| crystal | symmetry | functional | result |
|---|---|---|---|
| Zr5Sn3 | P6_3/mcm | DFT (r2SCAN) | rms vibrational amplitude of zirconium along a single axis at T = 298 K 0.075 angstrom; rms vibrational amplitude of tin along a single axis at T = 298 K 0.073 angstrom |
| Cu2O(SeO3)-II | - | DFT (r2SCAN) | rms vibrational amplitude of copper along a single axis at T = 298 K 0.088 angstrom; rms vibrational amplitude of selenium along a single axis at T = 298 K 0.087 angstrom; rms vibrational amplitude of oxygen along a single axis at T = 298 K 0.102 angstrom |
| Ba2WN3 | P-1 | DFT (r2SCAN) | rms vibrational amplitude of barium along a single axis at T = 298 K 0.098 angstrom; rms vibrational amplitude of tungsten along a single axis at T = 298 K 0.074 angstrom; rms vibrational amplitude of nitrogen along a single axis at T = 298 K 0.108 angstrom |
| RhSeF | C2/m | r2SCAN+rVV10 | rms vibrational amplitude of rhodium along a single axis at T = 298 K 0.086 angstrom; rms vibrational amplitude of selenium along a single axis at T = 298 K 0.090 angstrom; rms vibrational amplitude of fluorine along a single axis at T = 298 K 0.107 angstrom |
| Sr3V2O6 | P-1 | r2SCAN+U | rms vibrational amplitude of strontium along a single axis at T = 298 K 0.077 angstrom; rms vibrational amplitude of vanadium along a single axis at T = 298 K 0.071 angstrom; rms vibrational amplitude of oxygen along a single axis at T = 298 K 0.088 angstrom |
| SrCaAl2Si2N6 | P1 | DFT (r2SCAN) | rms vibrational amplitude of strontium along a single axis at T = 298 K 0.075 angstrom; rms vibrational amplitude of calcium along a single axis at T = 298 K 0.086 angstrom; rms vibrational amplitude of aluminum along a single axis at T = 298 K 0.058 angstrom; rms vibrational amplitude of silicon along a single axis at T = 298 K 0.054 angstrom; rms vibrational amplitude of nitrogen along a single axis at T = 298 K 0.070 angstrom |
| Sr2Zn2O2TeS | P3m1 | DFT (r2SCAN) | rms vibrational amplitude of strontium along a single axis at T = 298 K 0.098 angstrom; rms vibrational amplitude of zinc along a single axis at T = 298 K 0.109 angstrom; rms vibrational amplitude of oxygen along a single axis at T = 298 K 0.100 angstrom; rms vibrational amplitude of tellurium along a single axis at T = 298 K 0.099 angstrom; rms vibrational amplitude of sulfur along a single axis at T = 298 K 0.095 angstrom |
| LiFePO4 | Cmcm | r2SCAN+U | rms vibrational amplitude of lithium along a single axis at T = 298 K 0.124 angstrom; rms vibrational amplitude of iron along a single axis at T = 298 K 0.076 angstrom; rms vibrational amplitude of phosphorus along a single axis at T = 298 K 0.065 angstrom; rms vibrational amplitude of oxygen along a single axis at T = 298 K 0.084 angstrom |
| Ba2Sr2Fe4O11 | Cmmm | r2SCAN+U | rms vibrational amplitude of barium along a single axis at T = 298 K 0.072 angstrom; rms vibrational amplitude of strontium along a single axis at T = 298 K 0.074 angstrom; rms vibrational amplitude of iron along a single axis at T = 298 K 0.063 angstrom; rms vibrational amplitude of oxygen along a single axis at T = 298 K 0.085 angstrom |
| Ba3InCl3F6 | P6_3/m | DFT (r2SCAN) | rms vibrational amplitude of barium along a single axis at T = 298 K 0.099 angstrom; rms vibrational amplitude of indium along a single axis at T = 298 K 0.092 angstrom; rms vibrational amplitude of chlorine along a single axis at T = 298 K 0.136 angstrom; rms vibrational amplitude of fluorine along a single axis at T = 298 K 0.118 angstrom |
| BiAlSe | P2_1/m | r2SCAN+rVV10 | rms vibrational amplitude of bismuth along a single axis at T = 298 K 0.172 angstrom; rms vibrational amplitude of aluminum along a single axis at T = 298 K 0.137 angstrom; rms vibrational amplitude of selenium along a single axis at T = 298 K 0.135 angstrom |
| ZnNiFe4O8 | R3m | r2SCAN+U | rms vibrational amplitude of zinc along a single axis at T = 298 K 0.072 angstrom; rms vibrational amplitude of nickel along a single axis at T = 298 K 0.065 angstrom; rms vibrational amplitude of iron along a single axis at T = 298 K 0.066 angstrom; rms vibrational amplitude of oxygen along a single axis at T = 298 K 0.071 angstrom |
| Ca4Bi2O | I4/mmm | r2SCAN+rVV10 | rms vibrational amplitude of calcium along a single axis at T = 298 K 0.108 angstrom; rms vibrational amplitude of bismuth along a single axis at T = 298 K 0.096 angstrom; rms vibrational amplitude of oxygen along a single axis at T = 298 K 0.168 angstrom |
| Cu2Sb | P4/nmm | DFT (r2SCAN) | rms vibrational amplitude of copper along a single axis at T = 298 K 0.109 angstrom; rms vibrational amplitude of antimony along a single axis at T = 298 K 0.091 angstrom |
| YMnAlS4 | Imma | DFT (r2SCAN) | rms vibrational amplitude of yttrium along a single axis at T = 298 K 0.095 angstrom; rms vibrational amplitude of manganese along a single axis at T = 298 K 0.122 angstrom; rms vibrational amplitude of aluminum along a single axis at T = 298 K 0.088 angstrom; rms vibrational amplitude of sulfur along a single axis at T = 298 K 0.094 angstrom |
| Zr2MoO4(PO4)2 | Pbcn | DFT (r2SCAN) | rms vibrational amplitude of zirconium along a single axis at T = 298 K 0.075 angstrom; rms vibrational amplitude of molybdenum along a single axis at T = 298 K 0.084 angstrom; rms vibrational amplitude of phosphorus along a single axis at T = 298 K 0.079 angstrom; rms vibrational amplitude of oxygen along a single axis at T = 298 K 0.129 angstrom |
| ScSnTaO6 | P4_2nm | DFT (r2SCAN) | rms vibrational amplitude of scandium along a single axis at T = 298 K 0.067 angstrom; rms vibrational amplitude of tin along a single axis at T = 298 K 0.057 angstrom; rms vibrational amplitude of tantalum along a single axis at T = 298 K 0.057 angstrom; rms vibrational amplitude of oxygen along a single axis at T = 298 K 0.074 angstrom |
| SmCo3Ga2 | P6/mmm | DFT (r2SCAN) | rms vibrational amplitude of samarium along a single axis at T = 298 K 0.085 angstrom; rms vibrational amplitude of cobalt along a single axis at T = 298 K 0.080 angstrom; rms vibrational amplitude of gallium along a single axis at T = 298 K 0.082 angstrom |
| NiAs-type MnSe | - | DFT (r2SCAN) | rms vibrational amplitude of manganese along a single axis at T = 298 K 0.112 angstrom; rms vibrational amplitude of selenium along a single axis at T = 298 K 0.089 angstrom |
| Cu2BeSnS4 | I-42m | DFT (r2SCAN) | rms vibrational amplitude of copper along a single axis at T = 298 K 0.119 angstrom; rms vibrational amplitude of beryllium along a single axis at T = 298 K 0.099 angstrom; rms vibrational amplitude of tin along a single axis at T = 298 K 0.088 angstrom; rms vibrational amplitude of sulfur along a single axis at T = 298 K 0.090 angstrom |
| KLaSi(CN2)4 | P2_12_12 | DFT (r2SCAN) | rms vibrational amplitude of potassium along a single axis at T = 298 K 0.180 angstrom; rms vibrational amplitude of lanthanum along a single axis at T = 298 K 0.087 angstrom; rms vibrational amplitude of silicon along a single axis at T = 298 K 0.094 angstrom; rms vibrational amplitude of carbon along a single axis at T = 298 K 0.116 angstrom; rms vibrational amplitude of nitrogen along a single axis at T = 298 K 0.138 angstrom |
| rock-salt LaP | - | r2SCAN+rVV10 | rms vibrational amplitude of lanthanum along a single axis at T = 298 K 0.076 angstrom; rms vibrational amplitude of phosphorus along a single axis at T = 298 K 0.084 angstrom |
| Ga2TeSeS | Cc | r2SCAN+rVV10 | rms vibrational amplitude of gallium along a single axis at T = 298 K 0.111 angstrom; rms vibrational amplitude of tellurium along a single axis at T = 298 K 0.106 angstrom; rms vibrational amplitude of selenium along a single axis at T = 298 K 0.107 angstrom; rms vibrational amplitude of sulfur along a single axis at T = 298 K 0.133 angstrom |
| ThTe3 | P21/m | r2SCAN+rVV10 | rms vibrational amplitude of thorium along a single axis at T = 298 K 0.100 angstrom; rms vibrational amplitude of tellurium along a single axis at T = 298 K 0.123 angstrom |
| Ca2NiPtO6 | P2_1/c | r2SCAN+U | rms vibrational amplitude of calcium along a single axis at T = 298 K 0.087 angstrom; rms vibrational amplitude of nickel along a single axis at T = 298 K 0.069 angstrom; rms vibrational amplitude of platinum along a single axis at T = 298 K 0.061 angstrom; rms vibrational amplitude of oxygen along a single axis at T = 298 K 0.087 angstrom |
| La2ScTiO6 | P2_1/c | r2SCAN+U | rms vibrational amplitude of lanthanum along a single axis at T = 298 K 0.077 angstrom; rms vibrational amplitude of scandium along a single axis at T = 298 K 0.064 angstrom; rms vibrational amplitude of titanium along a single axis at T = 298 K 0.062 angstrom; rms vibrational amplitude of oxygen along a single axis at T = 298 K 0.087 angstrom |
| SrCeO3 | Pnma | DFT (r2SCAN) | rms vibrational amplitude of strontium along a single axis at T = 298 K 0.094 angstrom; rms vibrational amplitude of cerium along a single axis at T = 298 K 0.065 angstrom; rms vibrational amplitude of oxygen along a single axis at T = 298 K 0.107 angstrom |
| B6O | Cmcm | DFT (r2SCAN) | rms vibrational amplitude of boron along a single axis at T = 298 K 0.054 angstrom; rms vibrational amplitude of oxygen along a single axis at T = 298 K 0.055 angstrom |
| La(CN2)F | Cmcm | DFT (r2SCAN) | rms vibrational amplitude of lanthanum along a single axis at T = 298 K 0.076 angstrom; rms vibrational amplitude of carbon along a single axis at T = 298 K 0.083 angstrom; rms vibrational amplitude of nitrogen along a single axis at T = 298 K 0.093 angstrom; rms vibrational amplitude of fluorine along a single axis at T = 298 K 0.108 angstrom |
| MgZnSe2 | P3m1 | r2SCAN+rVV10 | rms vibrational amplitude of magnesium along a single axis at T = 298 K 0.122 angstrom; rms vibrational amplitude of zinc along a single axis at T = 298 K 0.120 angstrom; rms vibrational amplitude of selenium along a single axis at T = 298 K 0.108 angstrom |
| CoMn2O6 | C2/m | r2SCAN+U+rVV10 | rms vibrational amplitude of cobalt along a single axis at T = 298 K 0.067 angstrom; rms vibrational amplitude of manganese along a single axis at T = 298 K 0.069 angstrom; rms vibrational amplitude of oxygen along a single axis at T = 298 K 0.077 angstrom |
| Sr6HoSc(BO3)6 | R-3 | DFT (r2SCAN) | rms vibrational amplitude of strontium along a single axis at T = 298 K 0.086 angstrom; rms vibrational amplitude of holmium along a single axis at T = 298 K 0.072 angstrom; rms vibrational amplitude of scandium along a single axis at T = 298 K 0.069 angstrom; rms vibrational amplitude of boron along a single axis at T = 298 K 0.078 angstrom; rms vibrational amplitude of oxygen along a single axis at T = 298 K 0.096 angstrom |